r²SCAN+rVV10 with HSE06 band edges gives a ThTe(110) (Pm-3m)/GdNbO4(010) (C2/c) stack (remark: this method failed a lab check: a barrier's change between two metals on one substrate; 4f levels left out) an electron barrier of 0.498 eV and a hole barrier of 4.69 eV. r²SCAN gives orthorhombic BaGeN2 (Cmce, No. 64) an energy above hull of 0.0 meV/atom, a cohesive energy of 4.56 eV/atom and a density of 5.96 g/cm³. r²SCAN predicts that rhombohedral Ir2(SO4)3 (R-3, No. 148) has a cohesive energy with spin-orbit coupling of 4.38 eV/atom. PBEsol gives trigonal Ru4IrCo (P3m1, No. 156) (uniaxially strained by -2.4% along [11-20], zero transverse strain) a net moment of 0.20 μB/atom. r²SCAN+rVV10 predicts that triclinic C22H38F6MnN8O4P (P-1, No. 2) has a nearest neighbours (H–O) of 1.01 Å, a nearest neighbours (N–H) of 1.01 Å, a nearest neighbours (H–C) of 1.08 Å, a nearest neighbours (N–C) of 1.32 Å, a nearest neighbours (N–O) of 1.34 Å and a nearest neighbours (P–F) of 1.61 Å. mBEEF gives tetragonal LaMn2Si2 (I4/mmm, No. 139) (remark: doubtful) an energy of formation of -0.51 eV/atom. r²SCAN+rVV10 gives the MnPd(110) (P4/mmm)/CuSbS2(001) (Pnma) interface (remark: this method failed a lab check: work of separation) a work of separation of 1.40 J/m². r²SCAN gives LiAcPt2Si2 (P-3m1) a field gradient Vzz (Si) of -1.86 ×10²¹ V/m² and a field gradient's asymmetry (Si) of 0.00.